{"formula": "K3AuSeS", "sg": "#161", "xc": "SOGGA11", "remark": "doubtful: it includes the strain energy of another functional's geometry", "excess enthalpy over a mechanical mixture of R-3c K3AuSe2 and R-3c K3AuS2 [meV per atom]": 1.023}